Computed values

With r2SCAN+U, we obtain for MnZrO3 (space group Ibca) a volume of the conventional unit cell (Z = 16) of 1006 Å³.

With r2SCAN, we obtain for Ca2MgTeO6 (space group C2/m) a volume of the conventional unit cell (Z = 2) of 233.9 Å³ and a volume per atom of 11.69 Å³.

With HSE06, we obtain for CdHg2ZnS4 (space group Fmm2) a volume of the conventional unit cell of 776.0 Å³ and a number of formula units Z of 4.

With r2SCAN, we obtain for YAg6Zn6 (space group Immm) a volume of the conventional unit cell (Z = 2) of 430.6 Å³.

With HSE06, we obtain for MnZnCl2 (space group C2/m) (remark: doubtful: it relaxed to a cell whose proportions differ from the given one's by over 8%) a volume of the conventional unit cell of 243.0 Å³ and a number of formula units Z of 2.

Calculations on FeVSiO4 (space group C2/c) with r2SCAN+U yield a volume of the conventional unit cell of 279.7 Å³ and a number of atoms in the cell of 28.

Calculations on CuGa2PS2 (space group I-4m2) with MACE-MPA-0 (machine-learned potential) yield a volume of the conventional unit cell (Z = 2) of 238.3 Å³ and a volume per atom of 19.86 Å³.

Calculations on Sc2FePd (space group P4/mmm) with OFR2 yield a volume of the conventional unit cell (4 atoms) of 64.02 Å³.